Simulation summary

At the r2SCAN+U level, Li3Cr2TiO6 (P-1) shows a magnetic moment per atom of 0.00 μB per atom.
At the r2SCAN+rVV10 level, cubic HfInLiPt (F-43m, #216) shows a conduction-band effective mass of 1.26 m₀.
According to r2SCAN, tetragonal AsCaGeRu2 (I4mm, #107) has a ρλ product along the least favorable axis of 18.7 ×10⁻¹⁶ Ω m².
According to HSE06, Ca replacing Al in α-alumina (R-3c, #167) has a defect magnetic moment μ in the q = +1 state of 2 μ_B, a defect magnetic moment μ in the q = 0 state of 1 μ_B and a defect magnetic moment μ in the q = -1 state of 0 μ_B.
According to r2SCAN, Au(001)/β-Ga2O3(100) interface with Fe on the Ga site (impurity sheet density 2.83×10¹⁴ cm⁻²) (remark: an idealized interface; this method failed its lab check on Si and Ge) has a −E_seg for a dopant on the Ga site in bulk β-Ga2O3, with E_seg = E(main interface site) − E(bulk) of 0.23 eV, a ΔE of the dopant on an Ga site, atomic layer 6 of β-Ga2O3 (main interface site = 0) of 0.22 eV, an E(X_Ga, fourth atomic layer of β-Ga2O3) − E(X, main interface site) of 0.38 eV and a substitutional site energy on the Ga site in the first atomic layer of β-Ga2O3, relative to the main interface site of 0.00 eV.
According to r2SCAN, monoclinic BaLaN3Zr (P21/m, #11) has a gravimetric heat capacity at constant volume (298 K) of 0.312 J g⁻¹ K⁻¹.
According to r2SCAN+rVV10, monoclinic CoNi2S6 (C2/m, #12) has a Re(ε) at 633 nm of 3.3 and an imaginary part of the dielectric function at 633 nm of 18.
At the r2SCAN level, orthorhombic AlCrS3 (Pnma, #62) (for T = 300 K) shows a κ_L along a in a single 100 nm grain of 3.8 W/m·K, a b-axis lattice thermal conductivity of a single 100 nm grain of 25 W/m·K and a lattice contribution to the thermal conductivity along c within one grain of size 100 nm of 4.3 W/m·K.